First-principles data

Compound	Space group	Functional	Result
AsPSb2Ta4	P-3m1	PBEsol	unit cell volume 151.6 Å³; number of formula units Z 1
chalcopyrite AgAlSe2	-	PET-MAD-S 1.6 (machine-learned potential)	unit cell volume (16 atoms) 393.5 Å³; volume per atom 24.59 Å³